Experimental results

| compound | Sommerfeld coefficient [mJ/(mol K²)], measured |
|---|---|
| URu2Si2 (tetragonal, normal state) | 60 |